Within r²SCAN+U, TlHg2UF6 (No. 225) is found to have an effective valence band density of states (300 K) of 3.3e+20 cm^-3, an energy offset ΔE to the next same-spin valence band of 0.23 eV and an energy distance to the opposite-spin VBM of 0.07 eV.
Within r²SCAN+U+rVV10, V3SeCl7 (No. 8) is found to have an effective valence band density of states (300 K) of 3.1e+20 cm^-3 and an energy offset ΔE to the next same-spin valence band of 0.00 eV.
Mn(PO4)F (P-1) was studied in r²SCAN+U, where its effective valence band density of states (300 K) equals 2.1e+20 cm^-3, its energy offset ΔE to the next same-spin valence band equals 0.02 eV and its energy distance to the opposite-spin VBM equals 0.07 eV.
Mn3(P2O7)2 (No. 1) was studied in r²SCAN+U, where its effective valence band density of states (300 K) equals 5.5e+20 cm^-3, its energy offset ΔE to the next same-spin valence band equals 0.00 eV and its energy distance to the opposite-spin VBM equals 1.31 eV.
Within r²SCAN+rVV10, RbNpSnTe3 (No. 11) is found to have an effective valence band density of states (300 K) of 1.1e+20 cm^-3, an energy offset ΔE to the next same-spin valence band of 0.00 eV and an energy distance to the opposite-spin VBM of 0.56 eV.
AcNb6Cl18 (No. 148) was studied in r²SCAN+rVV10, where its effective valence band density of states (300 K) equals 2.4e+20 cm^-3, its energy offset ΔE to the next same-spin valence band equals 1.03 eV and its energy distance to the opposite-spin VBM equals 1.03 eV.
Within r²SCAN+rVV10, CsPuSe2 (No. 166) is found to have an effective valence band density of states (300 K) of 8.8e+18 cm^-3, an energy offset ΔE to the next same-spin valence band of 0.52 eV and an energy distance to the opposite-spin VBM of 1.63 eV.
Within r²SCAN+U, Li5VO(PO4)2 (No. 72) is found to have an effective valence band density of states (300 K) of 6.6e+20 cm^-3, an energy offset ΔE to the next same-spin valence band of 0.00 eV and an energy distance to the opposite-spin VBM of 1.99 eV.
Within r²SCAN+U, NaIn2VF6 (No. 166) is found to have an effective valence band density of states (300 K) of 1.1e+21 cm^-3, an energy offset ΔE to the next same-spin valence band of 0.00 eV and an energy distance to the opposite-spin VBM of 0.78 eV.
Within DFT-r2SCAN, KEuCu2F8 (No. 97) is found to have an effective valence band density of states (300 K) of 2.3e+21 cm^-3, an energy offset ΔE to the next same-spin valence band of 0.00 eV and an energy distance to the opposite-spin VBM of 0.02 eV.
SrFeNpO5 (C2/c) was studied in r²SCAN+U, where its effective valence band density of states (300 K) equals 6.4e+20 cm^-3, its energy offset ΔE to the next same-spin valence band equals 0.00 eV and its energy distance to the opposite-spin VBM equals 0.87 eV.
Na3Ti2VTe6 (C2/m) was studied in r²SCAN+rVV10, where its effective valence band density of states (300 K) equals 6.5e+19 cm^-3, its energy offset ΔE to the next same-spin valence band equals 0.02 eV and its energy distance to the opposite-spin VBM equals 0.06 eV.
Within DFT-r2SCAN, Tl2AlPu3O12 (C2/m) is found to have an effective valence band density of states (300 K) of 1.6e+21 cm^-3, an energy offset ΔE to the next same-spin valence band of 0.01 eV and an energy distance to the opposite-spin VBM of 0.46 eV.
C8H8Br2N4O2Re (C2/c) was studied in r²SCAN+rVV10, where its effective valence band density of states (300 K) equals 1.5e+20 cm^-3, its energy offset ΔE to the next same-spin valence band equals 0.11 eV and its energy distance to the opposite-spin VBM equals 0.21 eV.
CrV6Sb3O24 (R3) was studied in r²SCAN+U, where its effective valence band density of states (300 K) equals 9.2e+20 cm^-3, its energy offset ΔE to the next same-spin valence band equals 0.00 eV and its energy distance to the opposite-spin VBM equals 0.78 eV.
Sr6Fe5O15 (No. 1) was studied in r²SCAN+U, where its effective valence band density of states (300 K) equals 4.1e+20 cm^-3, its energy offset ΔE to the next same-spin valence band equals 0.04 eV and its energy distance to the opposite-spin VBM equals 0.04 eV.
Within DFT-r2SCAN, NaEuMo2O8 (No. 82) is found to have an effective valence band density of states (300 K) of 1.7e+20 cm^-3, an energy offset ΔE to the next same-spin valence band of 0.00 eV and an energy distance to the opposite-spin VBM of 0.12 eV.
Cs2CoI5 (No. 107) was studied in r²SCAN+U+rVV10, where its effective valence band density of states (300 K) equals 7.1e+19 cm^-3, its energy offset ΔE to the next same-spin valence band equals 0.00 eV and its energy distance to the opposite-spin VBM equals 0.11 eV.
Rb3La2NpSe6 (No. 12) was studied in r²SCAN+rVV10, where its effective valence band density of states (300 K) equals 1.6e+20 cm^-3, its energy offset ΔE to the next same-spin valence band equals 0.00 eV and its energy distance to the opposite-spin VBM equals 1.25 eV.
C10H30N4NiO6 (No. 2) was studied in r²SCAN+rVV10, where its effective valence band density of states (300 K) equals 9.1e+20 cm^-3, its energy offset ΔE to the next same-spin valence band equals 0.73 eV and its energy distance to the opposite-spin VBM equals 0.85 eV.
CaTi3O(PO4)3 (P21/m) was studied in r²SCAN+U, where its effective valence band density of states (300 K) equals 3.1e+20 cm^-3, its energy offset ΔE to the next same-spin valence band equals 0.01 eV and its energy distance to the opposite-spin VBM equals 0.13 eV.
Within r²SCAN+U, Na2CaVCl6 (No. 146) is found to have an effective valence band density of states (300 K) of 1.2e+21 cm^-3, an energy offset ΔE to the next same-spin valence band of 0.00 eV and an energy distance to the opposite-spin VBM of 2.26 eV.
Within DFT-r2SCAN, NaNpO2(CO3) (No. 31) is found to have an effective valence band density of states (300 K) of 7.2e+20 cm^-3, an energy offset ΔE to the next same-spin valence band of 0.00 eV and an energy distance to the opposite-spin VBM of 1.69 eV.
Within r²SCAN+U, CaCoSi4O10 (No. 68) is found to have an effective valence band density of states (300 K) of 6.6e+20 cm^-3, an energy offset ΔE to the next same-spin valence band of 0.00 eV and an energy distance to the opposite-spin VBM of 0.33 eV.